DFT results

ZrPtP (Pnma), wavelength: 633, thickness: 10 by DFT-PBEsol => CIELAB yellow-blue coordinate b* 1, chroma C* 2, solar-weighted absorptance of a planar surface 48 %, daylight transmittance at a film thickness of 10 nm 20 %, bandwidth of hyperbolic dispersion 0.00 eV, polarization-dependent reflectance difference (633 nm) 3 points
Ac2SnTe4Se3 (Ama2), wavelength: 633, thickness: 10 by r2SCAN+rVV10 => CIELAB yellow-blue coordinate b* -4, chroma C* 8, solar-weighted absorptance of a planar surface 46 %, daylight transmittance at a film thickness of 10 nm 60 %, bandwidth of hyperbolic dispersion 1.67 eV, polarization-dependent reflectance difference (633 nm) 29 points
Li19Nb3Ru2Te6 (P4mm), wavelength: 633, thickness: 10 by DFT-PBEsol => CIELAB yellow-blue coordinate b* 5, chroma C* 6, solar-weighted absorptance of a planar surface 63 %, daylight transmittance at a film thickness of 10 nm 60 %, bandwidth of hyperbolic dispersion 0.00 eV, polarization-dependent reflectance difference (633 nm) 4 points
Sc2Zr3S7 (P-1), wavelength: 633, thickness: 200 by DFT-PBEsol => CIELAB yellow-blue coordinate b* -4, chroma C* 7, solar-weighted absorptance of a planar surface 55 %, daylight transmittance at a film thickness of 200 nm 1 %, bandwidth of hyperbolic dispersion 0.00 eV, polarization-dependent reflectance difference (633 nm) 1 points
MgNb2Si2 (P4/mbm), wavelength: 633, thickness: 10 by DFT-PBEsol => CIELAB yellow-blue coordinate b* 1, chroma C* 4, solar-weighted absorptance of a planar surface 51 %, daylight transmittance at a film thickness of 10 nm 19 %, bandwidth of hyperbolic dispersion 0.00 eV, polarization-dependent reflectance difference (633 nm) 6 points
Ta2CrB6 (P6/mmm), wavelength: 633, thickness: 10 by DFT-PBEsol => CIELAB yellow-blue coordinate b* 4, chroma C* 5, solar-weighted absorptance of a planar surface 35 %, daylight transmittance at a film thickness of 10 nm 24 %, bandwidth of hyperbolic dispersion 0.00 eV, polarization-dependent reflectance difference (633 nm) 6 points
Rb2C6H (R-3m), wavelength: 1064, thickness: 10 by DFT-PBE => CIELAB yellow-blue coordinate b* 56, chroma C* 64, solar-weighted absorptance of a planar surface 54 %, daylight transmittance at a film thickness of 10 nm 97 %, bandwidth of hyperbolic dispersion 1.28 eV, polarization-dependent reflectance difference (1064 nm) 84 points
Sr2CdZn3 (P-6m2), wavelength: 555, thickness: 10 by DFT-PBEsol => CIELAB yellow-blue coordinate b* 12, chroma C* 13, solar-weighted absorptance of a planar surface 29 %, daylight transmittance at a film thickness of 10 nm 51 %, bandwidth of hyperbolic dispersion 0.00 eV, polarization-dependent reflectance difference (555 nm) 43 points